DFT results

With HSE06+D3, we obtain for cadmium bismuth sulfide (CdBi2S4) (space group R-3m) (uniaxial strain ∥ [1-100]: +1.5%) a volume of 25 Å³ per atom.